Simulation summary

Formula & Space group & Theory & Result \\
\hline
beta-V$_2$O$_5$ & P2$_1$/m & r²SCAN+U+rVV10 & unit-cell volume 156.0 Å³; number of formula units Z 2 \\
Ge$_2$ZrSnO$_6$ & P4/mmm & PBE & unit-cell volume 137.1 Å³; number of formula units Z 1 \\
Cu3Au-type MgPt$_3$ & - & r²SCAN+rVV10 & unit-cell volume (Z = 1) 59.96 Å³ \\
Rb$_3$Na$_6$SbAs$_2$O$_{12}$ & I222 & HSE06 & unit-cell volume 789.8 Å³; number of formula units Z 2 \\
Na$_2$Tl$_3$InBr$_6$ & C2/m & r²SCAN+rVV10 & unit-cell volume 772.8 Å³; number of formula units Z 2 \\
Bi$_2$Se$_3$ & R-3c & r2SCAN & unit-cell volume (hexagonal axes) 944.7 Å³; number of formula units Z 6 \\
CsCl-type CsAu & Pm-3m & SCAN & unit-cell volume 77.24 Å³; number of formula units Z 1; volume per atom 38.62 Å³ \\
H$_2$InI$_3$Br$_2$ & P1 & r²SCAN+D4 & unit-cell volume 278.8 Å³; number of atoms in the cell 8; volume per atom 34.84 Å³ \\
chalcopyrite AgInSe$_2$ & I-42d & PBEsol & unit-cell volume (16 atoms) 437.0 Å³; volume per atom 27.32 Å³ \\
Ba$_4$Sr$_{12}$LaSbS$_{16}$ & P-1 & r²SCAN+rVV10 & unit-cell volume 1974 Å³; number of formula units Z 2 \\
KZnAs & P6$_3$/mmc & r²SCANh & unit-cell volume (Z = 2) 157.3 Å³ \\
Ba$_2$Cr$_2$Ti$_4$O$_{13}$ & C2/m & r²SCAN+U & unit-cell volume (Z = 2) 528.8 Å³ \\
NiAl & R-3m & r2SCAN & unit-cell volume (hexagonal axes, Z = 3) 73.23 Å³; volume per atom 12.21 Å³ \\
PbCdSe2 & P4/mmm & PBEsol & unit-cell volume 184.9 Å³; number of formula units Z 2 \\
NaPdTl$_2$F$_6$ & I4/mmm & r2SCAN & unit-cell volume 312.9 Å³; number of formula units Z 2 \\
Zn$_2$STe & P3m1 & r2SCAN & unit-cell volume 191.5 Å³; number of formula units Z 2 \\
CaCo$_3$Ti$_4$O$_{12}$ & R3 & r²SCAN+U & unit-cell volume (hexagonal axes, Z = 3) 618.6 Å³ \\
InAlO3 & R3c & AM05 & unit-cell volume (hexagonal axes) 307.0 Å³; number of atoms in the cell 30 \\
ZrCuSn & Pnma & r2SCAN & unit-cell volume (12 atoms) 223.6 Å³; volume per atom 18.63 Å³ \\
BaSnF6 & R-3 & PET-OMat-S (machine-learned potential) & unit-cell volume (hexagonal axes) 380.2 Å³; number of atoms in the cell 24 \\
Li$_3$Tl$_2$Br$_5$ & C2/m & PET-MAD-S 1.6 (machine-learned potential) & unit-cell volume 558.2 Å³; number of formula units Z 2 \\
BaRhBi$_3$ & I4mm & r2SCAN & unit-cell volume (10 atoms) 301.8 Å³ \\
SnGeO4 & Cmmm & PBEsol & unit-cell volume 129.4 Å³; number of formula units Z 2 \\
Cr$_2$In$_4$Se$_7$S & Cm & PBEsol & unit-cell volume (28 atoms) 674.3 Å³; volume per atom 24.08 Å³ \\